DFT results

La₅C₂Cl₉ (#2)
functional: r2SCAN
m*_DOS (electrons): 3.1 mₑ
300 K effective density of conduction-band states NC: 1.4e+20 cm⁻³
energy of the next conduction band above the lowest one: 0.07 eV
mh*: 15 mₑ
density of states effective mass of holes: 13 mₑ
Nv at 300 K: 1.1e+21 cm⁻³

P3221 SiO2(10-10) on P21/m HfSe3(001)
functional: r2SCAN+rVV10
shortest interatomic distance across the interface: 1.95 Å

intermetallic CaRh₂In₂ (#127)
functional: r2SCAN
product of resistivity and electron mean free path along the least favourable axis: 20.3 ×10⁻¹⁶ Ω m²

rubidium magnesium neptunium bromide RbMgNpBr₆ (#163)
functional: r2SCAN+rVV10
Np spin moment magnitude (with SOC): 3.63 Bohr magnetons
total spin mag. moment incl. SO coupling: 3.88 μB per formula unit

HgZnS2 (P-4m2), Li on Hg's site
functional: HSE06
(+1/-1) defect level above the top of the valence band: 0.27 eV
(+1/-1) defect level below the bottom of the conduction band: 1.27 eV

barium beryllium arsenide BaBe₂As₂ (#139)
functional: r2SCAN
cell volume per atom: 20 Å3/atom

intermetallic Mg₈PbBi₆ (#148)
functional: r2SCAN+rVV10
convex hull distance ΔE_hull: 1 meV atom⁻¹
atomization energy per atom: 2.47 eV/atom
ρ_calc: 6.41 g/cm3
formation enthalpy with spin-orbit coupling: -0.244 eV/atom

SrMn₂AsN₂ (#2)
functional: r2SCAN
Mn–N nearest-neighbor distance: 1.75 Å
Mn–As nearest-neighbor distance: 2.42 Å
Sr–N nearest-neighbor distance: 2.57 Å

Mg2SnGeP4 (I-4), Fe on Sn's site
functional: r2SCAN, against HSE06's band edges
donor level below the CBM: 2.00 eV
acceptor transition level relative to the valence band maximum: 0.60 eV
deepest defect transition level, from the nearer of the VBM and CBM: 0.60 eV
defect-related photoluminescence (PL) peak energy: 1.46 eV
classical capture barrier height in the configuration coordinate diagram: 2.60 eV

ordered Sn₀.₅Ge₀.₁₂₅Si₀.₃₇₅ (#156)
functional: PBEsol
formation energy per atom: 0.2 eV/atom

cesium actinium plutonium oxide Cs₂AcPu₂O₇ (#139)
functional: r2SCAN+U
mean net atomic charge of Cs from Bader analysis: 0.83 e
mean net atomic charge of Ac from Bader analysis: 2.31 e
mean net atomic charge of Pu from Bader analysis: 2.46 e
mean net atomic charge of O from Bader analysis: -1.27 e

In₅AlN₃As₃ (#156), +4.5% shear deformation between [0001] and [112̄0]
functional: r2SCAN
density of electronic states g(E) within roughly 0.4 eV on either side of the Fermi level: 0.078 states/eV per atom
total energy per atom referenced to zero strain: 3.588 meV atom⁻¹
shear stress σs: 1.236 GPa